r2SCAN with HSE06's shift predicts that non-crystalline TiO2-HfO2-Nb2O5 (molar ratio 69.1:24.5:6.4) (remark: a learned potential made the glass) has a calculated optical band gap (Tauc) of 4.037 eV and a n(633 nm) of 2.359.
r2SCAN with HSE06's shift gives non-crystalline La2O3-HfO2-SiO2 (molar ratio 51.5:36.4:12.1) (remark: a learned potential made the glass) a calculated optical band gap (Tauc) of 5.276 eV and a n(633 nm) of 2.017.
r2SCAN with HSE06's shift predicts that non-crystalline Al2O3-HfO2-SiO2 (molar ratio 37:34.2:28.8) (remark: a learned potential made the glass) has a calculated optical band gap (Tauc) of 5.981 eV and a n(633 nm) of 1.759.
r2SCAN with HSE06's shift gives non-crystalline Zr0.52Hf0.27Sr0.21O1.39N0.27 (remark: a learned potential made the glass) a calculated optical band gap (Tauc) of 3.979 eV and a n(633 nm) of 2.168.
r2SCAN with HSE06's shift predicts that non-crystalline Te59Sb27Ge14 (remark: a learned potential made the glass; this method failed a lab check: Tauc gap, between like materials) has a calculated optical band gap (Tauc) of 0.663 eV.
r2SCAN with HSE06's shift predicts that non-crystalline Ta2O5-SiO2-La2O3-HfO2 (molar ratio 38.1:43.3:11.2:7.5) (remark: a learned potential made the glass) has a calculated optical band gap (Tauc) of 4.979 eV and a n(633 nm) of 1.901.
r2SCAN with HSE06's shift gives non-crystalline Ge41Se38As21 (remark: a learned potential made the glass; this method failed a lab check: Tauc gap, between like materials) a calculated optical band gap (Tauc) of 0.897 eV.
r2SCAN with HSE06's shift gives non-crystalline SiO2-CaO (molar ratio 71:29) (remark: a learned potential made the glass) a calculated optical band gap (Tauc) of 6.438 eV and a n(633 nm) of 1.567.
r2SCAN with HSE06's shift gives non-crystalline Si0.5Al0.35Ca0.15O1.18N0.33 (remark: a learned potential made the glass) a calculated optical band gap (Tauc) of 5.50 eV and a n(633 nm) of 1.690.
r2SCAN with HSE06's shift gives non-crystalline GeO2-TiO2-HfO2 (40 mol% TiO2 and 6 mol% HfO2, balance GeO2) (remark: a learned potential made the glass) a calculated optical band gap (Tauc) of 4.618 eV and a n(633 nm) of 1.920.
r2SCAN with HSE06's shift gives non-crystalline ZnO-GeO2-WO3-In2O3 (molar ratio 50:25:20.8:4.2) (remark: a learned potential made the glass) a calculated optical band gap (Tauc) of 3.99 eV and a n(633 nm) of 1.912.
r2SCAN with HSE06's shift predicts that non-crystalline Si0.5Al0.38B0.12O1.03N0.48 (remark: a learned potential made the glass) has a calculated optical band gap (Tauc) of 5.556 eV and a n(633 nm) of 1.720.
r2SCAN with HSE06's shift gives non-crystalline S50Se43Ge7 (remark: a learned potential made the glass; this method failed a lab check: Tauc gap, between like materials) a calculated optical band gap (Tauc) of 2.01 eV.
r2SCAN with HSE06's shift gives non-crystalline La2O3-SiO2-Al2O3-ZrO2 (molar ratio 47.7:34.4:8.6:9.4) (remark: a learned potential made the glass) a calculated optical band gap (Tauc) of 5.556 eV and a n(633 nm) of 1.931.
r2SCAN with HSE06's shift predicts that non-crystalline Y2O3-ZrO2 (molar ratio 39.9:60.1) (remark: a learned potential made the glass) has a calculated optical band gap (Tauc) of 5.306 eV and a n(633 nm) of 2.068.
r2SCAN with HSE06's shift predicts that non-crystalline Ta2O5-Y2O3-Al2O3 (molar ratio 66:21:13) (remark: a learned potential made the glass) has a calculated optical band gap (Tauc) of 4.821 eV and a n(633 nm) of 2.039.
r2SCAN with HSE06's shift gives amorphous Sb29As21Se32Te18 (remark: a learned potential made the glass; this method failed a lab check: Tauc gap, between like materials) a calculated optical band gap (Tauc) of 0.923 eV.
r2SCAN with HSE06's shift predicts that non-crystalline Se39S31As30 (remark: a learned potential made the glass; this method failed a lab check: Tauc gap, between like materials) has a calculated optical band gap (Tauc) of 1.730 eV.
r2SCAN with HSE06's shift predicts that non-crystalline SiO2-MgO (molar ratio 71:29) (remark: a learned potential made the glass) has a calculated optical band gap (Tauc) of 6.352 eV and a n(633 nm) of 1.537.
r2SCAN with HSE06's shift predicts that non-crystalline HfO2-La2O3-Al2O3-Ta2O5 (molar ratio 43.8:21.9:18.8:15.6) (remark: a learned potential made the glass) has a calculated optical band gap (Tauc) of 5.174 eV and a n(633 nm) of 1.997.
r2SCAN with HSE06's shift gives non-crystalline SiO2-doped TeO2 (11 mol% SiO2) (remark: a learned potential made the glass) a calculated optical band gap (Tauc) of 3.57 eV and a n(633 nm) of 2.105.
r2SCAN with HSE06's shift predicts that non-crystalline Al2O3-HfO2-BaO (molar ratio 44.9:37.7:17.4) (remark: a learned potential made the glass) has a calculated optical band gap (Tauc) of 5.767 eV and a n(633 nm) of 1.803.
r2SCAN with HSE06's shift gives amorphous Al50Si24Zr14Hf12 oxynitride with 9% N (remark: a learned potential made the glass) a calculated optical band gap (Tauc) of 4.822 eV and a n(633 nm) of 1.794.
r2SCAN with HSE06's shift predicts that amorphous Si73B16Al11 oxide (remark: a learned potential made the glass) has a calculated optical band gap (Tauc) of 7.410 eV and a n(633 nm) of 1.470.